Simulation summary

## Nb3Te (Pm-3n), (111) surface, ending in Te over 3 Nb
r²SCAN results
work function: 3.80 eV

## FeIr2Al3 (P4/mmm)
r²SCAN results
volume: 12.8 Å³ per atom

## Ba2AuIn4Ga3 (P-4m2)
r²SCAN results
electrons per atom (filled shells, Ba 5p): 5.9
band centre from the Fermi level (filled shells, Ba 5p): -13.86 eV
electrons per atom (filled shells, Au 5d): 9.7
band centre from the Fermi level (filled shells, Au 5d): -4.57 eV
electrons per atom (filled shells, In 5s): 1.2
band centre from the Fermi level (filled shells, In 5s): -5.67 eV

## MgMnSnF6 (P312)
r2SCAN+U results
field gradient Vzz (Mg): 0.30 ×10²¹ V/m²
field gradient's asymmetry (Mg): 0.00
quadrupole coupling size (Mg): 1.43 MHz
highest NQR line (Mg): 0.429 MHz
field gradient Vzz (Mn): 2.23 ×10²¹ V/m²
field gradient's asymmetry (Mn): 0.00

## Cu2TeS (P-4m2)
r²SCAN results
electrons per atom (filled shells, Cu 3d): 9.6
band centre from the Fermi level (filled shells, Cu 3d): -2.69 eV
electrons per atom (filled shells, Te 5s): 1.8
band centre from the Fermi level (filled shells, Te 5s): -11.49 eV
electrons per atom (filled shells, Te 5p): 4.4
band centre from the Fermi level (filled shells, Te 5p): -2.99 eV

## Sr3Al2As4 (C2/c), Ti substituting for Al, 1 in 8
HSE results
theoretical widest gap near the Fermi level: 1.489 eV
theoretical gap between filled and empty levels: 1.489 eV
net spin moment of the cell: 1 μB
largest spin moment on one atom: 0.824 μB

## Ta4CoP (P4/mcc)
r²SCAN results
unscreened plasma energy of free electrons: 2.13 eV
least unscreened plasma energy over polarisations: 1.97 eV
sunlight absorbed by an opaque piece: 42 %
daylight through a 10 nm film: 15 %
mean interband ε2 from 800 to 2500 nm: 41

## AgPu(PO4)2 (P-1)
r2SCAN shifted to the HSE06 gap results
refractive index at 589 nm (at 58° from a): 1.84
refractive index at 589 nm (at 41° from a): 2.03
refractive index at 589 nm (at 47° from b): 2.20